Sr4SbAsO (space group I4mm, tetragonal) by r2SCAN+rVV10 and r2SCAN => Frohlich constant for electrons 1.16, electron polaron stabilization energy 29 meV, electron effective mass including polaronic renormalisation 0.34 m0, Fröhlich electron-phonon coupling parameter for holes 1.69, binding energy E_pol of a hole polaron 44 meV, polaronic hole mass 0.89 m0